DFT results

Calculations on EuTa2W2C5 (R-3m) with r²SCAN yield a magnetic moment per atom of 0.7 Bohr magnetons per atom.